Simulation summary

At the DFT (r2SCAN) level, Y2NiIrAl4 (space group Amm2) shows an electrons per atom (filled shells, Al 3p) of 2.3 and a band centre from the Fermi level (filled shells, Al 3p) of -2.94 eV. According to r²SCAN+rVV10, BaSnSiSe4 (space group P21/m) has an electrons per atom (filled shells, Ba 5p) of 6.0, a band centre from the valence band top (filled shells, Ba 5p) of -12.81 eV, an electrons per atom (filled shells, Sn 5s) of 1.9, a band centre from the valence band top (filled shells, Sn 5s) of -5.13 eV, an electrons per atom (filled shells, Sn 5p) of 1.6 and an electrons per atom (filled shells, Si 3p) of 2.3. According to r²SCAN+U, MnAl2TeO8 (space group Cmmm, No. 65) has an electrons per atom (filled shells, Mn 3d) of 4.7, a band centre from the valence band top (filled shells, Mn 3d) of -4.45 eV, an electrons per atom (filled shells, Al 3p) of 0.7, a band centre from the valence band top (filled shells, Al 3p) of -4.61 eV, an electrons per atom (filled shells, Te 5s) of 0.7 and a band centre from the valence band top (filled shells, Te 5s) of -10.67 eV. According to r²SCAN+rVV10, C4H10DyN3O12 (space group P-1, No. 2) has an electrons per atom (filled shells, N 2p) of 2.3, a band centre from the valence band top (filled shells, N 2p) of -7.54 eV, an electrons per atom (filled shells, H 1s) of 0.5 and a band centre from the valence band top (filled shells, H 1s) of -6.04 eV.